crystal & symmetry & case & functional & result \\
\hline
monoclinic intermetallic La$_2$IrAu & P2$_1$/m & - & DFT-r2SCAN & volumetric mass density 10.69 g/cm^3; energy of cohesion 5.49 eV atom⁻¹; Fermi-level density of states 0.592 per eV per atom \\
rhombohedral vanadium molybdenum boride VMo$_4$B$_{14}$ & R$\bar{3}$m & - & DFT-PBE & volumetric mass density 6.10 g/cm^3; decomposition energy (negative if stable) 31 meV per atom; energy of cohesion 6.59 eV atom⁻¹; Fermi-level density of states 0.30 per eV per atom \\
hexagonal intermetallic Ba$_3$Ag$_2$ & P$\bar{6}$m2 & - & DFT-r2SCAN & volumetric mass density 4.33 g/cm^3; energy of cohesion 2.55 eV atom⁻¹ \\
monoclinic BeHF & C2/m & - & r2SCAN+rVV10 & volumetric mass density 1.59 g/cm^3; energy of cohesion 4.09 eV atom⁻¹ \\
YPdAs & P63mc & - & DFT-r2SCAN & volumetric mass density 7.51 g/cm^3; energy of cohesion 4.99 eV atom⁻¹; Fermi-level density of states 0.12 per eV per atom \\
orthorhombic lithium europium telluride LiEuTe & Pnma & - & DFT-PBE & volumetric mass density 6.00 g/cm^3; decomposition energy (negative if stable) 95 meV per atom; energy of cohesion 3.02 eV atom⁻¹; Fermi-level density of states 0.31 per eV per atom \\
hexagonal intermetallic Ta$_7$Co$_3$ & P6/mmm & - & DFT-r2SCAN & volumetric mass density 15.29 g/cm^3; decomposition energy (negative if stable) 146 meV per atom; energy of cohesion 7.00 eV atom⁻¹; Fermi-level density of states 0.78 per eV per atom \\
orthorhombic vanadium chromium boride VCrB$_3$ & Cmcm & nonmagnetic calculation & DFT-r2SCAN & volumetric mass density 5.67 g/cm^3; energy of cohesion 5.98 eV atom⁻¹; Fermi-level density of states 0.477 per eV per atom \\